DFT results

Co2 Ni3 Ru1 (P3m1, No. 156); PET-OMat-S (machine-learned potential); unit cell volume 68.78 Å³; number of atoms in the cell 6